copper manganese arsenide (MnCuAs) in P4/nmm, #129
functional: r²SCAN
D_calc: 6.50 g cm⁻³
cohesive energy (E_coh): 3.54 eV atom⁻¹

Ca2YOF5 in P3m1, #156
functional: r²SCAN
D_calc: 3.90 g cm⁻³
E_hull (compound itself excluded from the hull): 25 meV per atom
cohesive energy (E_coh): 5.93 eV atom⁻¹

Sr2VO4 in I4/mmm, #139
functional: r2SCAN+U
D_calc: 5.21 g cm⁻³
E_hull (compound itself excluded from the hull): -12 meV per atom

B2 HfRh
functional: r²SCAN
D_calc: 13.63 g cm⁻³
E_hull (compound itself excluded from the hull): 71 meV per atom
cohesive energy (E_coh): 6.82 eV atom⁻¹
electronic DOS g(EF): 0.89 per eV per atom

Zn(OH)2·3H2O in Cc, #9
functional: r2SCAN+rVV10
D_calc: 2.45 g cm⁻³
E_hull (compound itself excluded from the hull): 18 meV per atom
cohesive energy (E_coh): 3.61 eV atom⁻¹

Ca2MoO4 in C2/m, #12
functional: r2SCAN+U
D_calc: 3.87 g cm⁻³
E_hull (compound itself excluded from the hull): 45 meV per atom

orthorhombic kappa-gallium(III) oxide
functional: r²SCAN
D_calc: 6.13 g cm⁻³
E_hull (compound itself excluded from the hull): 16 meV per atom
cohesive energy (E_coh): 4.91 eV atom⁻¹
measured: Ga2O3 (C2/m): cohesive energy 4.94 eV per atom (heats of formation); Ga2O3 (α, R-3c): density 6480 kg/m³

K2SnBr6 in P21/c
functional: r2SCAN+rVV10
D_calc: 3.90 g cm⁻³
E_hull (compound itself excluded from the hull): -70 meV per atom
cohesive energy (E_coh): 2.94 eV atom⁻¹
measured: K2SnBr6 (phase not stated): density 3.783 g/cm³